Computed values

Task: estimate the r2SCAN result for Ag₃BSe₄ (space group Pmn2₁).
Answer: dNN(B–Se) 2.05 angstrom and dNN(Ag–Se) 2.57 angstrom

Q: What does r2SCAN give for SrCa₂Ga₂ (space group P4/mbm)?
A: The distance between nearest gallium atoms is 2.61 angstrom, the dNN(Ca–Ga) is 3.24 angstrom and the dNN(Sr–Ga) is 3.38 angstrom.

Task: estimate the r2SCAN result for SrMg₉Pd₃ (space group C2/m).
Answer: dNN(Mg–Pd) 2.76 angstrom and dNN(Sr–Mg) 3.37 angstrom

Q: What does r2SCAN give for clinopyroxene ZnSiO₃?
A: The dNN(Si–O) is 1.61 angstrom and the dNN(Zn–O) is 1.91 angstrom.

Task: estimate the r2SCAN result for PrErCu₂O₂S₂ (space group P4mm).
Answer: dNN(Er–O) 2.20 angstrom, dNN(Pr–O) 2.34 angstrom and dNN(Cu–S) 2.36 angstrom

Task: estimate the r²SCAN+rVV10 result for C₁₇H₁₅BrN₂O₃ (space group P-1).
Answer: dNN(C–Br) 1.90 angstrom

Task: estimate the r²SCAN+rVV10 result for V4S9Br4 (space group P4/nmm).
Answer: distance between nearest sulfur atoms 2.03 angstrom, dNN(V–S) 2.38 angstrom and dNN(V–Br) 2.61 angstrom

Task: estimate the r2SCAN result for Ra₃Y₂O₅Cl₂ (space group I4/mmm).
Answer: dNN(Y–O) 2.13 angstrom, dNN(Ra–O) 2.81 angstrom and dNN(Y–Cl) 3.05 angstrom

Q: What does r2SCAN give for LaCo6Ge6 (space group P6/mmm)?
A: The distance between nearest germanium atoms is 2.37 angstrom, the dNN(Co–Ge) is 2.45 angstrom and the dNN(La–Ge) is 2.76 angstrom.

Q: What does r2SCAN give for Ga₄As₃N (space group P-43m)?
A: The dNN(Ga–N) is 2.07 angstrom and the dNN(Ga–As) is 2.42 angstrom.

Task: estimate the r2SCAN result for MnMoN2 (space group Pbcm).
Answer: dNN(Mo–N) 2.11 angstrom and dNN(Mn–N) 2.15 angstrom

Q: What does r2SCAN give for Ra₃HgNb₂O₉ (space group P-3m1)?
A: The dNN(Nb–O) is 1.91 angstrom, the dNN(Hg–O) is 2.34 angstrom and the dNN(Ra–O) is 2.95 angstrom.

Task: estimate the r2SCAN result for kesterite Cu₂ZnGeS₄ (space group I-4).
Answer: dNN(Ge–S) 2.26 angstrom, dNN(Cu–S) 2.28 angstrom and dNN(Zn–S) 2.33 angstrom

Q: What does r²SCAN+rVV10 give for K₃PaCl₇ (space group Cm)?
A: The dNN(Pa–Cl) is 2.67 angstrom and the dNN(K–Cl) is 3.00 angstrom.

Q: What does r2SCAN give for Sc2Ga3Al3 (space group Pmmm)?
A: The dNN(Ga–Al) is 2.84 angstrom, the dNN(Sc–Ga) is 2.86 angstrom and the dNN(Sc–Al) is 2.87 angstrom.

Q: What does r2SCAN give for CsKNbF₆ (space group P-31c)?
A: The dNN(Nb–F) is 1.99 angstrom, the dNN(K–F) is 2.64 angstrom and the dNN(Cs–F) is 3.01 angstrom.

Task: estimate the r2SCAN result for SrCaSiS₄ (space group Ama2).
Answer: dNN(Si–S) 2.13 angstrom, dNN(Ca–S) 2.68 angstrom and dNN(Sr–S) 2.93 angstrom

Task: estimate the r2SCAN result for Nb₆NiRh (space group Pm-3).
Answer: distance between nearest niobium atoms 2.55 angstrom, dNN(Nb–Ni) 2.85 angstrom and dNN(Nb–Rh) 2.86 angstrom

Q: What does r2SCAN give for Ca₂Ir₂Ga₃ (space group C2/m)?
A: The dNN(Ir–Ga) is 2.50 angstrom and the dNN(Ca–Ir) is 2.92 angstrom.

Task: estimate the r²SCAN+rVV10 result for KCuPaSe₃ (space group Cmcm).
Answer: dNN(Cu–Se) 2.43 angstrom, dNN(Pa–Se) 2.85 angstrom and dNN(K–Se) 3.28 angstrom

Task: estimate the r2SCAN result for Ru₂NbAl (space group P4/mmm).
Answer: dNN(Ru–Al) 2.65 angstrom and dNN(Ru–Nb) 2.68 angstrom

Task: estimate the r2SCAN result for CaYIr₆B₄ (space group Pmmm).
Answer: dNN(Ir–B) 2.17 angstrom, distance between nearest calcium atoms 2.94 angstrom and distance between nearest yttrium atoms 2.94 angstrom

Q: What does r²SCAN+rVV10 give for Tl₂HfI₂Br₄ (space group C2/m)?
A: The dNN(Hf–Br) is 2.60 angstrom, the dNN(Hf–I) is 2.86 angstrom and the dNN(Tl–Br) is 3.43 angstrom.

Task: estimate the r2SCAN result for K₂CeSi₃O₉ (space group P6₃/m).
Answer: dNN(Si–O) 1.61 angstrom, dNN(Ce–O) 2.25 angstrom and dNN(K–O) 2.79 angstrom

Task: estimate the r2SCAN result for Fe₂NiCu (space group P4mm).
Answer: distance between nearest copper atoms 2.49 angstrom, distance between nearest iron atoms 2.49 angstrom and distance between nearest nickel atoms 2.49 angstrom

Q: What does r²SCAN+rVV10 give for CsCe2CuS4 (space group Cmcm)?
A: The dNN(Cu–S) is 2.33 angstrom, the dNN(Ce–S) is 2.78 angstrom and the dNN(Cs–S) is 3.41 angstrom.

Q: What does r2SCAN give for Sc₃IrIn₃Ge₂ (space group P-62m)?
A: The dNN(In–Ge) is 2.70 angstrom, the dNN(Ir–In) is 2.73 angstrom and the dNN(Sc–Ir) is 2.83 angstrom.

Q: What does r²SCAN+rVV10 give for K3Ag3HgCl8 (space group R-3m)?
A: The dNN(Hg–Cl) is 2.70 angstrom, the dNN(Ag–Cl) is 2.77 angstrom and the dNN(K–Cl) is 3.05 angstrom.

Task: estimate the r²SCAN+U result for BaYbFe₄O₇ (space group P2₁).
Answer: dNN(Fe–O) 1.88 angstrom, dNN(Yb–O) 2.23 angstrom and dNN(Ba–O) 2.73 angstrom

Q: What does r²SCAN+rVV10 give for C₁₄H₁₃N₂O₆V (space group P-1)?
A: The dNN(H–C) is 1.08 angstrom, the dNN(C–O) is 1.30 angstrom, the dNN(N–C) is 1.30 angstrom, the distance between nearest carbon atoms is 1.37 angstrom and the dNN(V–O) is 1.59 angstrom.

Task: estimate the r2SCAN result for Ca₃Au₈Ge₃ (space group C2/m).
Answer: dNN(Au–Ge) 2.49 angstrom and dNN(Ca–Au) 3.07 angstrom

Q: What does r2SCAN give for Hf₂Ta₂Pd (space group I4/mmm)?
A: The distance between nearest tantalum atoms is 2.81 angstrom and the dNN(Hf–Pd) is 2.89 angstrom.